Crystal & Space group & Theory & Mg–Pd nearest-neighbor distance [Å] & Closest Pd–Pd contact distance [Å] & Closest Ag–Ag contact distance [Å] \\
\hline
MgPd5Ag2 & I4/mmm & DFT (r2SCAN) & 2.77 & 2.77 & 2.79 \\